Simulation summary

Ca3Ir2Zn9 in Immm, 193Ir Mössbauer parameters; DFT (r2SCAN); Ir isomer shift relative to Ir metal: -0.18 mm/s